Calculations on La2Co3PdAs4 (P-4m2) with DFT-r2SCAN yield a unit cell volume of 174.7 Å³, a number of formula units Z of 1 and a volume per atom of 17.47 Å³.